Computed values

monoclinic SnMoO2 [No. 13], 119Sn Mössbauer effect by DFT (r2SCAN) → tin isomer shift referenced to SnO2 or CaSnO3 2.85 mm/s, Sn Mössbauer ΔEQ -1.31 mm/s, electric field gradient (EFG) Vzz at tin nuclei 15.8 ×10²¹ V/m², asymmetry parameter of the electric field gradient at Sn 0.06
Mg30CoSnO32 [P4/mmm], 119Sn Mössbauer spectrum by DFT (r2SCAN) → tin isomer shift referenced to SnO2 or CaSnO3 4.16 mm/s, Sn Mössbauer ΔEQ 0.04 mm/s, electric field gradient (EFG) Vzz at tin nuclei -0.47 ×10²¹ V/m², asymmetry parameter of the electric field gradient at Sn 0.71
MnRhCuSn [F-43m], 119Sn Mössbauer spectrum by DFT (r2SCAN) → tin isomer shift referenced to SnO2 or CaSnO3 1.29 mm/s, Sn Mössbauer ΔEQ 0.00 mm/s
rhombohedral Sr4SnO6 [No. 167], 119Sn Mössbauer effect by DFT (r2SCAN) → tin isomer shift referenced to SnO2 or CaSnO3 0.35 mm/s, Sn Mössbauer ΔEQ 0.09 mm/s, electric field gradient (EFG) Vzz at tin nuclei -1.06 ×10²¹ V/m², asymmetry parameter of the electric field gradient at Sn 0.00
hexagonal Ca6GaSn2 [No. 189], 119Sn Mössbauer effect by DFT (r2SCAN) → tin isomer shift referenced to SnO2 or CaSnO3 1.88 mm/s, Sn Mössbauer ΔEQ -1.12 mm/s, electric field gradient (EFG) Vzz at tin nuclei 13.6 ×10²¹ V/m², asymmetry parameter of the electric field gradient at Sn 0.00
tetragonal BaIr4In2Sn4 [No. 121], 119Sn Mössbauer effect by DFT (r2SCAN) → tin isomer shift referenced to SnO2 or CaSnO3 1.81 mm/s, Sn Mössbauer ΔEQ 2.30 mm/s, electric field gradient (EFG) Vzz at tin nuclei -27.7 ×10²¹ V/m², asymmetry parameter of the electric field gradient at Sn 0.11
orthorhombic Cs2SnTe4 [No. 62], 119Sn Mössbauer effect by r²SCAN+rVV10 → tin isomer shift referenced to SnO2 or CaSnO3 2.00 mm/s, Sn Mössbauer ΔEQ 0.98 mm/s, electric field gradient (EFG) Vzz at tin nuclei -10.9 ×10²¹ V/m², asymmetry parameter of the electric field gradient at Sn 0.73
monoclinic Sr3Sn2MoO9 [No. 12], 119Sn Mössbauer effect by DFT (r2SCAN) → tin isomer shift referenced to SnO2 or CaSnO3 -0.02 mm/s, Sn Mössbauer ΔEQ 0.30 mm/s, electric field gradient (EFG) Vzz at tin nuclei -3.65 ×10²¹ V/m², asymmetry parameter of the electric field gradient at Sn 0.12
monoclinic SnIrTe [No. 14], 119Sn Mössbauer effect by DFT (r2SCAN) → tin isomer shift referenced to SnO2 or CaSnO3 2.02 mm/s, Sn Mössbauer ΔEQ 2.58 mm/s, electric field gradient (EFG) Vzz at tin nuclei -30.7 ×10²¹ V/m², asymmetry parameter of the electric field gradient at Sn 0.28
Mn4Pt15Sn [P4/mmm], 119Sn Mössbauer spectrum by DFT (r2SCAN) → tin isomer shift referenced to SnO2 or CaSnO3 1.40 mm/s, Sn Mössbauer ΔEQ -0.17 mm/s, electric field gradient (EFG) Vzz at tin nuclei 2.11 ×10²¹ V/m², asymmetry parameter of the electric field gradient at Sn 0.00
CuScSnTe3 [Cmcm], 119Sn Mössbauer spectrum by r²SCAN+rVV10 → tin isomer shift referenced to SnO2 or CaSnO3 3.70 mm/s, Sn Mössbauer ΔEQ 0.39 mm/s, electric field gradient (EFG) Vzz at tin nuclei -4.38 ×10²¹ V/m², asymmetry parameter of the electric field gradient at Sn 0.71
tetragonal La4Sn2Sb [No. 122], 119Sn Mössbauer effect by DFT (r2SCAN) → tin isomer shift referenced to SnO2 or CaSnO3 1.91 mm/s, Sn Mössbauer ΔEQ -0.40 mm/s, electric field gradient (EFG) Vzz at tin nuclei 4.78 ×10²¹ V/m², asymmetry parameter of the electric field gradient at Sn 0.31
hexagonal ScTiSnN [No. 186], 119Sn Mössbauer effect by DFT (r2SCAN) → tin isomer shift referenced to SnO2 or CaSnO3 2.06 mm/s, Sn Mössbauer ΔEQ 2.46 mm/s, electric field gradient (EFG) Vzz at tin nuclei -29.7 ×10²¹ V/m², asymmetry parameter of the electric field gradient at Sn 0.00
YPt4Sn12 [Im-3], 119Sn Mössbauer spectrum by DFT (r2SCAN) → tin isomer shift referenced to SnO2 or CaSnO3 2.13 mm/s, Sn Mössbauer ΔEQ 0.85 mm/s, electric field gradient (EFG) Vzz at tin nuclei -9.62 ×10²¹ V/m², asymmetry parameter of the electric field gradient at Sn 0.62
cubic Cu6SnWSe8 [No. 216], 119Sn Mössbauer effect by DFT (r2SCAN) → tin isomer shift referenced to SnO2 or CaSnO3 1.85 mm/s, Sn Mössbauer ΔEQ 0.00 mm/s
rhombohedral Mg4Ag3Sn [No. 166], 119Sn Mössbauer effect by DFT (r2SCAN) → tin isomer shift referenced to SnO2 or CaSnO3 2.21 mm/s, Sn Mössbauer ΔEQ -0.26 mm/s, electric field gradient (EFG) Vzz at tin nuclei 3.12 ×10²¹ V/m², asymmetry parameter of the electric field gradient at Sn 0.00
tetragonal YAlSn2 [No. 123], 119Sn Mössbauer effect by DFT (r2SCAN) → tin isomer shift referenced to SnO2 or CaSnO3 2.32 mm/s, Sn Mössbauer ΔEQ -1.43 mm/s, electric field gradient (EFG) Vzz at tin nuclei 16.7 ×10²¹ V/m², asymmetry parameter of the electric field gradient at Sn 0.46
orthorhombic LuCoSn [No. 62], 119Sn Mössbauer effect by DFT (r2SCAN) → tin isomer shift referenced to SnO2 or CaSnO3 1.58 mm/s, Sn Mössbauer ΔEQ -0.54 mm/s, electric field gradient (EFG) Vzz at tin nuclei 6.37 ×10²¹ V/m², asymmetry parameter of the electric field gradient at Sn 0.41
SrCu6Sn2 [P4/mmm], 119Sn Mössbauer spectrum by DFT (r2SCAN) → tin isomer shift referenced to SnO2 or CaSnO3 1.83 mm/s, Sn Mössbauer ΔEQ -0.89 mm/s, electric field gradient (EFG) Vzz at tin nuclei 10.7 ×10²¹ V/m², asymmetry parameter of the electric field gradient at Sn 0.00
monoclinic InAl2SnSe6 [No. 15], 119Sn Mössbauer effect by r²SCAN+rVV10 → tin isomer shift referenced to SnO2 or CaSnO3 2.72 mm/s, Sn Mössbauer ΔEQ 0.26 mm/s, electric field gradient (EFG) Vzz at tin nuclei -3.09 ×10²¹ V/m², asymmetry parameter of the electric field gradient at Sn 0.16
rhombohedral Au2SnBi [No. 166], 119Sn Mössbauer effect by DFT (r2SCAN) → tin isomer shift referenced to SnO2 or CaSnO3 2.32 mm/s, Sn Mössbauer ΔEQ -0.36 mm/s, electric field gradient (EFG) Vzz at tin nuclei 4.29 ×10²¹ V/m², asymmetry parameter of the electric field gradient at Sn 0.00
tetragonal BeZnSn2As4 [No. 121], 119Sn Mössbauer effect by DFT (r2SCAN) → tin isomer shift referenced to SnO2 or CaSnO3 1.80 mm/s, Sn Mössbauer ΔEQ 0.16 mm/s, electric field gradient (EFG) Vzz at tin nuclei -1.92 ×10²¹ V/m², asymmetry parameter of the electric field gradient at Sn 0.00
Y2AlSn2 [P4/mbm], 119Sn Mössbauer spectrum by DFT (r2SCAN) → tin isomer shift referenced to SnO2 or CaSnO3 1.85 mm/s, Sn Mössbauer ΔEQ 1.36 mm/s, electric field gradient (EFG) Vzz at tin nuclei -16.0 ×10²¹ V/m², asymmetry parameter of the electric field gradient at Sn 0.38
Mg3In12Sn [P4/mmm], 119Sn Mössbauer spectrum by DFT (r2SCAN) → tin isomer shift referenced to SnO2 or CaSnO3 2.92 mm/s, Sn Mössbauer ΔEQ -0.35 mm/s, electric field gradient (EFG) Vzz at tin nuclei 4.22 ×10²¹ V/m², asymmetry parameter of the electric field gradient at Sn 0.00
orthorhombic Sc3Ni4Sn2Si2 [No. 71], 119Sn Mössbauer effect by DFT (r2SCAN) → tin isomer shift referenced to SnO2 or CaSnO3 1.82 mm/s, Sn Mössbauer ΔEQ -0.88 mm/s, electric field gradient (EFG) Vzz at tin nuclei 10.5 ×10²¹ V/m², asymmetry parameter of the electric field gradient at Sn 0.14
monoclinic SnGeF6 [No. 12], 119Sn Mössbauer effect by DFT (r2SCAN) → tin isomer shift referenced to SnO2 or CaSnO3 4.74 mm/s, Sn Mössbauer ΔEQ -0.58 mm/s, electric field gradient (EFG) Vzz at tin nuclei 7.01 ×10²¹ V/m², asymmetry parameter of the electric field gradient at Sn 0.12
tetragonal ScIn2Sn [No. 123], 119Sn Mössbauer effect by DFT (r2SCAN) → tin isomer shift referenced to SnO2 or CaSnO3 2.37 mm/s, Sn Mössbauer ΔEQ -1.71 mm/s, electric field gradient (EFG) Vzz at tin nuclei 20.7 ×10²¹ V/m², asymmetry parameter of the electric field gradient at Sn 0.00
rhombohedral Sc3Ir4Sn [No. 166], 119Sn Mössbauer effect by DFT (r2SCAN) → tin isomer shift referenced to SnO2 or CaSnO3 1.17 mm/s, Sn Mössbauer ΔEQ -0.09 mm/s, electric field gradient (EFG) Vzz at tin nuclei 1.14 ×10²¹ V/m², asymmetry parameter of the electric field gradient at Sn 0.00
orthorhombic Ti3SnO8 [No. 71], 119Sn Mössbauer effect by DFT (r2SCAN) → tin isomer shift referenced to SnO2 or CaSnO3 0.04 mm/s, Sn Mössbauer ΔEQ -0.32 mm/s, electric field gradient (EFG) Vzz at tin nuclei 3.62 ×10²¹ V/m², asymmetry parameter of the electric field gradient at Sn 0.67
orthorhombic Sc5Sn2Sb2 [No. 64], 119Sn Mössbauer effect by DFT (r2SCAN) → tin isomer shift referenced to SnO2 or CaSnO3 1.80 mm/s, Sn Mössbauer ΔEQ -0.84 mm/s, electric field gradient (EFG) Vzz at tin nuclei 10.2 ×10²¹ V/m², asymmetry parameter of the electric field gradient at Sn 0.03
orthorhombic In2SnS4 [No. 62], 119Sn Mössbauer effect by DFT (r2SCAN) → tin isomer shift referenced to SnO2 or CaSnO3 3.66 mm/s, Sn Mössbauer ΔEQ 1.07 mm/s, electric field gradient (EFG) Vzz at tin nuclei -11.7 ×10²¹ V/m², asymmetry parameter of the electric field gradient at Sn 0.83
tetragonal In4Ga4Sn [No. 139], 119Sn Mössbauer effect by DFT (r2SCAN) → tin isomer shift referenced to SnO2 or CaSnO3 2.83 mm/s